Calculations on LiSrIn4 (Cmcm) with r2SCAN, for the best-conducting or the mean polarisation yield an energy of the lowest-lying plasmon mode for the most conducting or the mean polarization of 11.20 eV. With r²SCAN, we obtain for ReMn3B4 (Pm) a crystallographic density D_x of 9.13 g/cc, an energy above the convex hull of competing phases of 3 meV per atom, a cohesive energy E_c of 5.69 eV per atom and a DOS at E_F of 0.31 per eV per atom. With RPBE, we obtain for a (310) slab of Mo2ReSi6 (Immm) a ΔE_C (RPBE) of 1.71 eV, a ΔE_O (RPBE) of -0.67 eV and a carbon adsorption energy minus oxygen adsorption energy calculated with the RPBE functional of 2.38 eV. With r²SCAN, we obtain for Hg2O7Ta2 (Fd-3m) an atomic volume of 13.1 Å3/atom. With r²SCAN, we obtain for TiCuSn (P63/mmc) an atomic volume of 16.7 Å3/atom. With SevenNet-l3i5 (machine-learned potential), we obtain for rock salt tantalum monocarbide (Fm-3m) (+1% biaxial (001) strain at constant perpendicular cell length) a softest optical mode frequency at q = 0 (negative if unstable) of 466.4 cm-1. With PBEsol0, we obtain for As2BGa (P-4m2) (under biaxial strain of +2% in the (001) plane) a calculated band-gap energy of 1.84 eV. With r²SCAN, we obtain for defect chalcopyrite cadmium gallium selenide a harmonic average of the effective mass of holes over crystal directions of 0.382 m_0. Calculations on Cu3Au3Ge (R-3m) with r²SCAN yield a crystallographic density D_x of 13.37 g/cc, an energy above the convex hull of competing phases of 107 meV per atom, a cohesive energy E_c of 3.63 eV per atom and a DOS at E_F of 0.36 per eV per atom. Calculations on LiReIr4Zn2 (P-6m2) (no spin) with r²SCAN yield a formation energy per atom of -0.21 eV per atom. With PBEsol, we obtain for AsLiMg (F-43m) a calculated minimum direct band gap of 1.665 eV. With PBEsol, we obtain for Pt2Ti (Cmmm) a softest optical mode frequency at q = 0 (negative if unstable) of 78.62 cm-1. With r2SCAN+rVV10, we obtain for CrB-type calcium monosilicide a width of the energy window where the principal components of Re ε differ in sign of 0.00 eV, a chroma of 6, a lightness in CIE L*a*b* colour space of 69, an a* (redness/greenness) of -6, a b* component in CIE L*a*b* color space of -3 and a smallest principal plasma frequency ħω_p of 1.95 eV. Calculations on a free-standing 2D crystal of ordered WS0.5Se1.5 with PBE yield an electron effective mass of 0.36 m_0. With HSE06, we obtain for LiLuO2 (C2/c) a calculated minimum direct energy gap of 5.90 eV, a crystallographic density D_x of 7.42 g/cc and an energy above the convex hull of competing phases of 44 meV per atom. Calculations on ClF3Na4 (Pm-3m) with PBE (remark: doubtful: the cell and its end members may not have kept one structure) yield an energy of mixing ΔE_mix (reference states: NaCl and NaF, both in space group Fm-3m) of 112.6 meV per atom.